Simulation summary

Q: What does DFT-PBEsol give for Co<sub>3</sub>Fe<sub>2</sub>Pd<sub>2</sub> (R3m)?
A: The D<sub>calc</sub> is 9.849 g/cm³, the average nearest-neighbor distance is 2.487 Å, the length of lattice vector a is 2.604 Å, the cell length c is 43.19 Å and the avg. NN distance at the Pd site (12 neighbors) is 2.658 Å.

Task: estimate the DFT-r2SCAN result for Fe2CoPt2 (C2/m).
Answer: D<sub>calc</sub> 13.9 g/cm³